When Ti3Mn2Fe (P4/mmm) is calculated with PET-OMat-S (machine-learned potential), the lowest zone-center optical phonon frequency (negative if imaginary) is 106.4 cm^-1. We ran DFT-PBEsol on Ca3ZnO4 (Cmmm) (-2.4% uniaxial strain parallel to [001]) and found that its lowest zone-center optical phonon frequency (negative if imaginary) is -74.27 cm^-1, its average ε_∞ is 4.247 and its direction-averaged n(0) is 2.061. When KLi2VO4 (I-42m) is calculated with DFT-r2SCAN, the lowest zone-center optical phonon frequency (negative if imaginary) is 158.4 cm^-1. When BaZnAg3 (I4mm) is calculated with DFT-PBEsol, the lowest zone-center optical phonon frequency (negative if imaginary) is 27.70 cm^-1. When Cs2KRbAu2P2 (Pm) (at 2 GPa) is calculated with DFT-HSE06, the lowest zone-center optical phonon frequency (negative if imaginary) is 40.72 cm^-1. When CdSbBr (P21/m) is calculated with PET-OMAD-S+D3(BJ) (machine-learned potential) (remark: doubtful: this method may have relaxed the cell to another structure than the given one), the lowest zone-center optical phonon frequency (negative if imaginary) is 32.71 cm^-1. We ran SevenNet-0 (machine-learned potential) on Ta7Cr (Cmmm) and found that its lowest zone-center optical phonon frequency (negative if imaginary) is 49.77 cm^-1. When SnS2 (R-3m) (with the lattice vectors of ZrS2) is calculated with r2SCAN+rVV10, the lowest zone-center optical phonon frequency (negative if imaginary) is 200.6 cm^-1.